Calculated properties

We ran MACE-MPA-0 (machine-learned potential) on Bi$_2$Na$_2$O$_3$Se in Imm2, orthorhombic and found that its cell volume V is 344.2 Å³ and its number of formula units Z is 2.

We ran r²SCAN on AuPd in P$\bar{6}$m2, hexagonal and found that its cell volume V is 32.49 Å³ and its number of formula units Z is 1.

We ran HSE on Ba$_3$O$_6$W in R$\bar{3}$, rhombohedral and found that its cell volume V (hexagonal axes, Z = 3) is 507.0 Å³.

When Cs$_2$S$_4$SrZn$_2$ in C2/m, monoclinic is calculated with r²SCAN, the cell volume V is 507.3 Å³ and the number of formula units Z is 2.

We ran r²SCAN on ordered Ba$_{0.75}$Sr$_{0.25}$ in Pm$\bar{3}$m, cubic and found that its cell volume V (4 atoms) is 259.8 Å³ and its volume per atom is 64.95 Å³.

We ran r²SCAN on Au$_6$Pd$_5$ in Cmmm, orthorhombic and found that its cell volume V (22 atoms) is 378.0 Å³.

We ran SevenNet-0 (machine-learned potential) on Ga$_2$Ti$_5$Zn in I4/mmm, tetragonal and found that its cell volume V (16 atoms) is 258.3 Å³.

We ran PET-OMAD-S+D3(BJ) (machine-learned potential) on mixed-valence perovskite AuCsI$_3$ and found that its cell volume V (20 atoms) is 729.7 Å³.